Simulation summary

| crystal | symmetry | functional | ΔEf [eV/atom] |
|---|---|---|---|
| La2CdCu | Amm2, #38 | PET-OMat-S (machine-learned potential) | -0.17 |